At the HSE06 level, RhSn12Ge2TaO32 (space group Fmmm) shows a unit cell volume of 2221 Å³ and a number of formula units Z of 4.